First-principles data

ZrSe3/WTeS van der Waals heterostructure
functional: r²SCAN+rVV10 with HSE06 band edges
electron barrier from the lower sheet into the upper: -0.170 eV

Au4 Sr1 Zn6 (space group P-6m2)
functional: r2SCAN
volume: 18.1 Å³ per atom

Ag1 Cl9 Mn2 Rb3 (space group P-3m1)
functional: r²SCAN+U+rVV10
computed band gap: 0.00 eV

hcp Os(0001) on a rhombohedral LaSb5O12(10-14) substrate
functional: r²SCAN+rVV10
shortest distance across: 1.94 Å

O6 Se2 Ti1 (space group P2_1/c), N_O center, crystallographic site 4e, x/a = 0.26, y/b = 0.16, z/c = 0.17
functional: HSE06
remark: further charges may be stable
transition level above valence band (+3/-1): 1.89 eV
transition level below conduction band (+3/-1): 2.13 eV

As1 In3 Te4 Zn1 (space group P1)
functional: HSE06
lowest optical phonon at the zone centre (negative if imaginary): 54.92 cm⁻¹

Mg4NiRh (space group P4/mmm)
functional: r2SCAN
mean Bader charge (Mg): 1.43 e
mean Bader charge (Ni): -2.78 e
mean Bader charge (Rh): -2.96 e

Fe1 Ge4 Mn3 (space group R3)
functional: r2SCAN
density: 7.80 g/cm³
energy above competing phases: 118 meV/atom
cohesive energy: 3.76 eV/atom
states at Fermi level: 0.48 per eV per atom

ScZr4N5 (space group I4/m)
functional: r2SCAN
elastic constant (C11): 510 GPa
elastic constant (C12): 140 GPa
elastic constant (C13): 116 GPa
elastic constant (C33): 529 GPa
elastic constant (C44): 144 GPa
elastic constant (C66): 167 GPa

Sr5Pa3O12 (space group P-62m)
functional: r2SCAN
log moment slope with log volume: 0.20
hydrostatic bulk modulus: 94.5 GPa

InGa2As3 (space group Cc)
functional: r2SCAN
electronic permittivity by r2SCAN: 12.02

O5 Sr1 V2 (space group Pmmn)
functional: HSE06
net magnetic moment: 0.00 μB per atom